Simulation summary

* zinc-blende AlP in F-43m, No. 216: AFQMC on cohesion (with the RPA's size correction) cohesive energy from auxiliary-field quantum Monte Carlo 4.31 eV/atom, relative correlation contribution to the cohesive energy 38 %; vs experiment: cohesive energy 4.26 eV per atom (bulk 3D crystal)